DFT results

DFT (r2SCAN) gives SC16 aluminum arsenide a volume of the unit cell (Z = 8) of 338.3 Å³.
DFT-PBEsol predicts that AgCa₂In [P4/mmm, No. 123] has a volume of the unit cell of 103.2 Å³, a number of formula units Z of 1 and a volume per atom of 25.79 Å³.
DFT (r2SCAN) gives Ti3V3MoW2Co3 [Imm2] a volume of the unit cell (Z = 2) of 325.9 Å³.
DFT-PBE gives HfZrO4 [P21/c] a volume of the unit cell of 154.1 Å³, a number of atoms in the cell of 12 and a volume per atom of 12.84 Å³.
DFT (r2SCAN) predicts that BaNiO2 [Cmcm] has a volume of the unit cell (16 atoms) of 250.8 Å³.
BEEF-vdW gives Ge5SSeTe3 [R3m] a volume of the unit cell (hexagonal axes, 30 atoms) of 1053 Å³.
DFT (r2SCAN) predicts that B₈CoFe₃ [Pm, No. 6] has a volume of the unit cell (12 atoms) of 85.32 Å³ and a volume per atom of 7.110 Å³.
DFT (r2SCAN) predicts that CrB2 [P63/mmc] has a volume of the unit cell of 92.83 Å³ and a number of atoms in the cell of 12.
DFT-PBEsol gives MgSSeZn [Pm, No. 6] a volume of the unit cell of 179.8 Å³ and a number of formula units Z of 2.
DFT (r2SCAN) gives Nb₂O₅ (niobium pentoxide) [Pmm2, No. 25] a volume of the unit cell of 173.9 Å³ and a number of atoms in the cell of 14.
vdW-DF2 predicts that MgLiVO4 [Cmcm] has a volume of the unit cell of 316.6 Å³, a number of formula units Z of 4 and a volume per atom of 11.31 Å³.
DFT (r2SCAN) gives Ti2TcB2 [Immm] a volume of the unit cell (10 atoms) of 113.2 Å³.
DFT-PBEsol gives Al₃BNP₃ [Amm2, No. 38] a volume of the unit cell (Z = 2) of 246.5 Å³.
DFT (LDA) gives CrNNb [P4/nmm, No. 129] a volume of the unit cell (6 atoms) of 64.16 Å³ and a volume per atom of 10.69 Å³.
AM05 gives sigma-phase AlTa₂ a volume of the unit cell of 499.5 Å³ and a number of formula units Z of 10.
DFT (r2SCAN) predicts that As₄Ca₃In₂ [C2/m, No. 12] has a volume of the unit cell (Z = 2) of 461.0 Å³ and a volume per atom of 25.61 Å³.